compound	space group	method	hole effective mass m_h* harmonically averaged over directions [mₑ]
rhombohedral ordered Na0.5Li0.5TaO3	R3	PBE	2.658